First-principles data

Task: estimate the LDA result for cubic CaSn3Se4 in Pm-3m (remark: doubtful).
Answer: E_mix (ref. SnSe and CaSe, both Fm-3m) 15.96 meV/atom